First-principles data

| formula | symmetry | method | result |
|---|---|---|---|
| Ga2Br4ICl | Cm, No. 8 | r2SCAN+D3(BJ) | unit cell volume 455.6 Å³; number of formula units Z 2 |
| La2AuSi | Amm2, No. 38 | HSE06 | unit cell volume (8 atoms) 218.6 Å³; volume per atom 27.33 Å³ |
| rutile niobium dioxide | - | MACE-MPA-0 (machine-learned potential) | unit cell volume 73.37 Å³; number of atoms in the cell 6; volume per atom 12.23 Å³ |
| La2AsTe | P4/mmm | WC | unit cell volume (4 atoms) 122.6 Å³ |
| In5N2As2Sb | R3m, No. 160 | PET-MAD-S 1.6 (machine-learned potential) | unit cell volume (hexagonal axes) 715.2 Å³; number of atoms in the cell 30; volume per atom 23.84 Å³ |
| NaCuGaS3 | Imm2, No. 44 | MACE-MPA-0 (machine-learned potential) | unit cell volume (12 atoms) 229.5 Å³ |
| BaSrLaCa3 | I4/mmm, No. 139 | optB88-vdW | unit cell volume 1018 Å³; number of formula units Z 4 |
| BeAl2SiO6 | P-1 | r2SCAN | unit cell volume (20 atoms) 171.0 Å³ |
| K2TaNbO6 | P4/mmm, No. 123 | SevenNet-0 (machine-learned potential) | unit cell volume 132.3 Å³; number of formula units Z 1; volume per atom 13.23 Å³ |
| Ba3CaS4 | I4/mmm, No. 139 | SevenNet-l3i5 (machine-learned potential) | unit cell volume 502.6 Å³; number of formula units Z 2 |
| Ti2PdPtGe2 | P-4m2 | BEEF-vdW | unit cell volume 107.8 Å³; number of atoms in the cell 6 |
| Mg3N | P6_322, No. 182 | PBE | unit cell volume 131.2 Å³; number of formula units Z 2 |